Computed values

formula & symmetry & theory & result & observed \\
\hline
Pb5Bi2S8 & P-3m1 & r²SCAN+rVV10 & modulus of rigidity 26 GPa; Young's modulus E 66 GPa & - \\
Cd$_{3}$SeS$_{2}$ & Cc & r²SCAN+rVV10 & modulus of rigidity 16 GPa; Young's modulus E 43 GPa & - \\
Zn3Sb2(NH3)12S8·2NH3 & P-1 & r²SCAN+rVV10 & modulus of rigidity 5.8 GPa; Young's modulus E 15.4 GPa; transverse contraction ratio 0.33; D$_{calc}$ 2.07 g/cc; modulus of hydrostatic compression 13.7 GPa; elastic anisotropy index Aᵁ 1.2 & - \\
beta-AgVO$_{3}$ & Cm & r²SCAN & modulus of rigidity 17.9 GPa; Young's modulus E 50.5 GPa; transverse contraction ratio 0.41; D$_{calc}$ 5.51 g/cc; modulus of hydrostatic compression 77.8 GPa; elastic anisotropy index Aᵁ 7.2 & AgVO3 (orthorhombic): density = 5200 kg/m³ \\
BiSc$_{4}$Te$_{3}$ & P6$_{3}$/mmc & r²SCAN & modulus of rigidity 38 GPa; Young's modulus E 96 GPa & - \\
VMn$_{5}$Si$_{2}$ & R$\bar{3}$m & r²SCAN & modulus of rigidity 129 GPa; Young's modulus E 325 GPa; transverse contraction ratio 0.26; D$_{calc}$ 7.09 g/cc; modulus of hydrostatic compression 228 GPa; elastic anisotropy index Aᵁ 0.47 & - \\
BaSnO$_{3}$ & Pnma & r²SCAN & modulus of rigidity 25.5 GPa; Young's modulus E 67.3 GPa; transverse contraction ratio 0.32; D$_{calc}$ 5.52 g/cc; modulus of hydrostatic compression 56.9 GPa; elastic anisotropy index Aᵁ 1.7 & BaSnO3 (Pm-3m): Poisson's ratio = 0.22 (ceramic, 298 K, 95% dense, derived from measured E and G); BaSnO3 (cubic, Pm-3m): shear modulus = 99.9 GPa (ceramic, 298 K, about 95% dense), Young's modulus = 244 GPa (ceramic, 298 K, about 95% dense), bulk modulus = 145.87 GPa (ceramic, 298 K, about 95% dense, derived from measured E and G); BaSnO3 (perovskite type, Pm-3m): density = 7.232 g/cm³ (X-ray cell volume) \\
ScGa(BO$_{3}$)$_{2}$ & R$\bar{3}$ & r²SCAN & modulus of rigidity 100 GPa; Young's modulus E 257 GPa; transverse contraction ratio 0.28; D$_{calc}$ 4.16 g/cc; modulus of hydrostatic compression 188 GPa; elastic anisotropy index Aᵁ 0.66 & - \\
LaRhSb & Pnma & r²SCAN & modulus of rigidity 38.0 GPa; Young's modulus E 101 GPa; transverse contraction ratio 0.33; D$_{calc}$ 8.56 g/cc; modulus of hydrostatic compression 97.3 GPa; elastic anisotropy index Aᵁ 0.34 & - \\
CaGaAlSe$_{4}$ & P4/nbm & r²SCAN+rVV10 & modulus of rigidity 23.0 GPa; Young's modulus E 57.8 GPa; transverse contraction ratio 0.26; D$_{calc}$ 4.34 g/cc; modulus of hydrostatic compression 38.7 GPa; elastic anisotropy index Aᵁ 1.0 & - \\
CsCeSiSe4 & P212121 & r²SCAN+rVV10 & modulus of rigidity 11.8 GPa; Young's modulus E 30.0 GPa; transverse contraction ratio 0.27; D$_{calc}$ 4.73 g/cc; modulus of hydrostatic compression 21.5 GPa; elastic anisotropy index Aᵁ 0.71 & CsCeSiSe4 (phase not stated): density = 4.727 g/cm³ (single crystal, orthorhombic, calculated from X-ray cell) \\
FeRh6Ga5 & Cmmm & r²SCAN & modulus of rigidity 83.5 GPa; Young's modulus E 222 GPa; transverse contraction ratio 0.33; D$_{calc}$ 10.5 g/cc; modulus of hydrostatic compression 215 GPa; elastic anisotropy index Aᵁ 0.16 & - \\
Mg$_{2}$TaPt$_{3}$ & P4/mmm & r²SCAN & modulus of rigidity 78.6 GPa; Young's modulus E 203 GPa; transverse contraction ratio 0.29; D$_{calc}$ 14.3 g/cc; modulus of hydrostatic compression 160 GPa; elastic anisotropy index Aᵁ 0.75 & - \\
Ni$_{5}$GaAs$_{2}$ & Immm & r²SCAN & modulus of rigidity 64.5 GPa; Young's modulus E 172 GPa; transverse contraction ratio 0.33; D$_{calc}$ 8.45 g/cc; modulus of hydrostatic compression 170 GPa; elastic anisotropy index Aᵁ 0.19 & - \\
Pd$_{3}$Se$_{4}$ & Fd$\bar{3}$m & r²SCAN & modulus of rigidity 16.2 GPa; Young's modulus E 46.0 GPa; transverse contraction ratio 0.42; D$_{calc}$ 7.19 g/cc; modulus of hydrostatic compression 96.1 GPa; elastic anisotropy index Aᵁ 0.14 & - \\
Ti$_{3}$Cu$_{2}$ & I4/mmm & r²SCAN & modulus of rigidity 49 GPa; Young's modulus E 130 GPa & - \\